{"formula": "(11-20)-oriented hexagonal intermetallic Co2AgAl surface", "sg": "#187", "case": "5.3 Å thin film", "xc": "HISS", "DOS within ~0.2 eV of EF [states/eV per atom]": 0.231, "spin polarization P close to the Fermi level [%]": 16.43, "largest single-site spin moment (m_max) [μB]": 1.899}
{"formula": "(10-14)-oriented rhombohedral thallium selenide Tl2Se3 surface", "sg": "#166", "xc": "r2SCAN+rVV10", "vacuum work function [eV]": 4.62}
{"formula": "triclinic C8H14CoO12", "sg": "#2", "xc": "r2SCAN+U+rVV10", "fully spin-polarised energy range at the top of the valence band [eV]": 0.37, "energy separation between the spin-up and spin-down conduction band minima [eV]": 0.01}
{"formula": "Sr2Ag4AuZn3", "sg": "P-4m2", "xc": "DFT-r2SCAN", "ħω_p (intraband, unscreened) [eV]": 5.53, "lowest bare plasma energy over all polarisations [eV]": 4.75, "ħω of the lowest plasmon [eV]": 8.28, "LSPR quality factor −ε′/ε″ (λ = 633 nm)": 1.2, "αs (opaque sample) [%]": 22, "T_vis of a 10 nm film [%]": 34}
{"formula": "tetragonal intermetallic MgHfIr2", "sg": "#123", "xc": "DFT-r2SCAN", "average Mg Bader charge [e]": 1.62, "average Hf Bader charge [e]": 1.83, "average Ir Bader charge [e]": -1.72}
{"formula": "monoclinic Ba2SiS4", "sg": "#11", "case": "electron carriers", "xc": "r2SCAN+SOC", "max. power factor/τ (T = 300 K) [×10¹⁰ W/(m K² s)]": 9.8, "max. power factor/τ (T = 600 K) [×10¹⁰ W/(m K² s)]": 24, "max. power factor/τ (T = 900 K) [×10¹⁰ W/(m K² s)]": 37}
{"formula": "tetragonal Sn2SSe", "sg": "#141", "case": "pressure: 2 GPa", "xc": "PET-MAD-S 1.6 (machine-learned potential)", "lowest q = 0 optical phonon frequency ν_opt (minus sign if imaginary) [cm-1]": -83.08}
{"formula": "monoclinic intermetallic La8Ag2Al", "sg": "#12", "xc": "DFT-r2SCAN", "number of electrons in occupied 3p states per Al atom": 2.0, "mean energy of the filled aluminum 3p states measured from the Fermi level [eV]": -1.41}
{"formula": "tetragonal copper manganese iron telluride CuMnFeTe4", "sg": "#91", "xc": "DFT-r2SCAN", "d ln M/d ln V": 0.89, "bulk modulus −V(∂P/∂V) [GPa]": 56.0}
{"formula": "Mg5Ni", "sg": "C2/m", "xc": "DFT-r2SCAN", "mean atoms-in-molecules (AIM) basin volume for Mg [Å^3]": 12.4, "mean atoms-in-molecules (AIM) basin volume for Ni [Å^3]": 52.5}
{"formula": "monoclinic lithium rhodium oxide Li2RhO3", "sg": "#12", "xc": "DFT-r2SCAN", "average volume per atom [Å3/atom]": 8.8}
{"formula": "ReCl3", "sg": "R-3m", "xc": "r2SCANh", "ΔEf [eV atom⁻¹]": -0.88, "experiment": "formation enthalpy -264 kJ/mol (298 K)"}